[SevenNet-0 (machine-learned potential)] trigonal KMgBiH6 (P3m1) (remark: doubtful: it relaxed to a cell whose proportions differ from the given one's by over 8%): cell volume = 120.9 Å³, number of formula units Z = 1, volume per atom = 13.43 Å³
[PBEsol] rhombohedral HfMoC2 (R-3m): unit cell volume (hexagonal axes, Z = 3) = 132.5 Å³
[PET-MAD-S 1.6 (machine-learned potential)] tetragonal Ti2Ru3IrAl2 (I-4m2): unit cell volume = 222.3 Å³, number of atoms in the cell = 16
[PET-OMat-S (machine-learned potential)] orthorhombic ZrAuZnSn (Pmmm): conventional cell volume (4 atoms) = 77.51 Å³